Calculated properties

compound; symmetry; case; method; remark; result
brownmillerite Al2Ca2O5; -; Ca on the Al site (Ca_Al), at (0, 0, 0.49), Wyckoff 4a; HSE06; further charges may be stable; "zero-phonon transition energy for electron capture by the q = 0 defect 4.74 eV; Franck-Condon shift d_FC for capture of an electron by a center of charge 0 1.64 eV; avg. phonon energy (e⁻ capture at q = 0) 67 meV; lower bound on the Huang–Rhys factor S for electron capture in charge state 0 24.4; classical NMP barrier (e⁻ capture, initial charge state 0) 1.46 eV; peak emission energy E_em for electron capture at charge 0 (if radiative) 3.10 eV"
Ca2O10Si2TiZr; P-1; -; HSE06; -; computed direct band gap 5.05 eV